Q: What does r2SCAN+SOC give for the Sb_Si defect in Y5Si3 (P6_3/mcm) (1 out of 12) (remark: doubtful: it includes the strain energy of another functional's geometry)?
A: The energy of substitution is -0.83 eV.

Q: What does HSE give for a (110)-oriented film of Co2PtAl3 (~8 Å thick, indexed on the ordered crystal's axes, outermost Al replaced by Ru)?
A: The calculated energy gap is 0.00 eV.

Task: estimate the r2SCAN+rVV10 result for Ba3PdP4 (Immm).
Answer: wavelength at the reflectance minimum 500 nm and dip reflectance 30 %

Task: estimate the r²SCAN result for K3Np(PO4)2 (P2_1/m).
Answer: energy offset ΔE to the next same-spin valence band 0.00 eV

Q: What does HSE give for the As_In defect in ordered In0.5Al0.5As (R3m)?
A: The E(2+/+) - E_VBM is 0.39 eV, the E_CBM - E(2+/+) is 0.99 eV, the E(+/0) - E_VBM is 0.75 eV and the E_CBM - E(+/0) is 0.63 eV.

Task: estimate the HSE result for CaFeN3 (Cmcm).
Answer: calculated energy gap 1.28 eV

Q: What does r²SCAN give for Y4IrZn3 (P4/mmm)?
A: The intensity reflection coefficient at 450 nm is 46 %, the intensity reflection coefficient at 550 nm is 43 %, the intensity reflection coefficient at 633 nm is 54 % and the intensity reflection coefficient at 650 nm is 55 %.

Q: What does r²SCAN give for MnRu3 (P6_3/mmc)?
A: The logarithmic volume derivative of the magnetic moment is 1.91 and the bulk modulus (K) is 234 GPa.

Task: estimate the HSE result for the P_Se defect in Na3SiSe4 (P2_1/c) (at (0.48, 0.15, 0.22) on a 4e lattice site).
Answer: E(+/0) - E_VBM 0.58 eV, E_CBM - E(+/0) 2.15 eV, E(0/−) - E_VBM 1.53 eV and E_CBM - E(0/−) 1.21 eV

Q: What does r2SCAN + spin-orbit coupling give for CsRbHfCl6 (P-31c)?
A: The energy separation of the spin-split valence bands is 0.00 meV, the linear-in-k valence-band spin-splitting parameter is 0.00 eV Å, the spin splitting of the conduction band is 0.00 meV and the CB spin-splitting coefficient α is 0.00 eV Å.

Q: What does r2SCAN shifted to the HSE06 gap give for Li3BaCrN3 (R-3)?
A: The calculated offset of the absorption onset above the band gap is 0.02 eV, the absorption threshold for vertical transitions at α = 10 μm⁻¹ is 1.68 eV, the direct absorption coefficient at 589 nm is 49 per μm and the ideal solar cell efficiency for a 0.5 μm thick absorber with direct absorption only is 30.3 %.

Task: estimate the r²SCAN result for Nb2FeCo3 (10-12) (P6_3/mmc).
Answer: surface formation energy 2.75 J m-2